Compound & Symmetry & Method & Remark & Ratio of bulk to shear moduli (K/G) & vl [km s⁻¹] & Sound velocity vT (shear mode) [km s⁻¹] & Average acoustic velocity [km s⁻¹] & TD [K] & κ_min [W m⁻¹ K⁻¹] \\
\hline
MnPt5Bi & P4/mmm & r²SCAN & metallic, and in good metals electrons carry most of the heat & 2.91 & 3.87 & 1.88 & 2.11 & 242 & 0.63 \\